Task: estimate the r²SCAN result for MgGa2Se2Te2 (space group C2, #5) (under biaxial strain of -1% in the (100) plane).
Answer: ε(0) 9.6

Task: estimate the r2SCAN shifted to the HSE06 gap result for La2CuGaS5 (space group Cmc2_1, #36).
Answer: refractive index along the a axis at 589 nm 2.94, index of refraction along b at a wavelength of 589 nm 2.92 and real part of the refractive index for E ∥ c at 589 nm 2.94